Simulation summary

ordered Sn0.25Ge0.75Pb2 (P3m1, #156) by DFT (LDA) (remark: doubtful: it includes the strain energy of another functional's geometry) → formation energy per atom 0.28 eV atom⁻¹
Ti3Co2Cu3 (P-62m, #189) by DFT (r2SCAN) → formation energy per atom -0.16 eV atom⁻¹
Ti6Co5 (Cmmm, #65) by DFT (r2SCAN) → formation energy per atom -0.27 eV atom⁻¹
HfNiPtIn (F-43m, #216) by DFT (r2SCAN) → formation energy per atom -0.67 eV atom⁻¹
Zr2Pt2S6TeSe (P1, #1) by r²SCAN+D3(BJ) → formation energy per atom -1.06 eV atom⁻¹
ordered In2Se0.5S2.5 (Imma, #74) by r²SCANh → formation energy per atom -0.78 eV atom⁻¹
Be12Sb4O21 (P31m, #157) by DFT (r2SCAN) → formation energy per atom -2.43 eV atom⁻¹
Cd5BeS4Se2 (Pmm2, #25) by SevenNet-0 (machine-learned potential) → formation energy per atom -0.64 eV atom⁻¹
B1 lutetium(III) nitride by LAK → formation energy per atom -1.90 eV atom⁻¹; vs experiment: formation enthalpy = -339 kJ/mol (rock salt)
CaNi3Zn2 (P6/mmm) by revTPSS (remark: doubtful: it includes the strain energy of another functional's geometry) → formation energy per atom -0.22 eV atom⁻¹
K2PtCl6-type potassium hexahydridosilicate by DFT (r2SCAN) → formation energy per atom -0.25 eV atom⁻¹
VCu (P2_1/m, #11) by DFT (r2SCAN) → formation energy per atom 0.06 eV atom⁻¹
Ca2LaAu2 (Pmmn) by DFT (r2SCAN) → formation energy per atom -0.68 eV atom⁻¹
ZrPdCuAl (P-6m2, #187) by DFT (r2SCAN) → formation energy per atom -0.61 eV atom⁻¹
Y6PdSe3S2 (C2/m, #12) by DFT (r2SCAN) → formation energy per atom -1.91 eV atom⁻¹
DyBiSe3 (Pnma, #62) by r²SCAN+rVV10 → formation energy per atom -1.30 eV atom⁻¹